DFT results

compound & space group & method & total magnetic moment [μB per formula unit] \\
\hline
W4Si8N16Se3 & P-1 & r2SCAN+rVV10 & 0.00 \\
MgRhSn2 & P4_2/mnm & r²SCAN & 0.00 \\
Ta4BeAl & P4/mcc & r²SCAN & 0.00 \\
Na2RuONCl5 & Pmn2_1 & r²SCAN & 0.00 \\
FeIr4Al3 & P4/mmm & r2SCAN+SOC & 4.47 \\
RuPoBr6 & R-3 & r2SCAN+rVV10 & 0.00 \\
Mn6Fe7 & R-3m & r²SCAN & 0.00 \\
BePO2N & Cm & r²SCAN & 0.00 \\